Calculated properties

r2SCAN meta-GGA gives Au2CuSn3 in P-3m1 a conventional cell volume (12 atoms) of 257.7 Å³.

r²SCAN+rVV10 gives Cd4MgTe5 in I-4m2, no. 119 a unit-cell volume of 687.8 Å³ and a number of atoms in the cell of 20.